Calculated properties

1. HfTiRhAg3 in P4mm: SevenNet-l3i5 (machine-learned potential) G_H 24.27 GPa, E_Hill 68.30 GPa, single-crystal elastic constant C11 135.5 GPa, single-crystal elastic constant C12 132.5 GPa, single-crystal elastic constant C13 103.1 GPa, single-crystal elastic constant C33 157.9 GPa
2. ordered CsNa1.5Li0.5Sb0.5As0.5 in Pm: PET-OMat-S (machine-learned potential) G_H 6.36 GPa, E_Hill 16.28 GPa, VRH Poisson's ratio 0.280, aggregate compressional wave velocity V_P 2.583 km s⁻¹, v_t (polycrystal) 1.427 km s⁻¹, Debye temperature from elastic wave velocities 143.7 K
3. BaSnV2O8 in P-3m1: r2SCAN meta-GGA G_H 29.93 GPa, E_Hill 78.53 GPa, single-crystal elastic constant C11 140.2 GPa, single-crystal elastic constant C12 70.65 GPa, single-crystal elastic constant C13 36.29 GPa
4. CdInGaTe4 in I-4: PET-OMat-S (machine-learned potential) G_H 13.45 GPa, E_Hill 33.67 GPa, single-crystal elastic constant C11 34.04 GPa, single-crystal elastic constant C12 17.35 GPa, single-crystal elastic constant C13 16.80 GPa, single-crystal elastic constant C33 33.11 GPa